Task: estimate the r2SCAN+rVV10 result for Bi1 Sc3 Te6 in R3m.
Answer: unit cell volume (hexagonal axes, 30 atoms) 938.1 Å³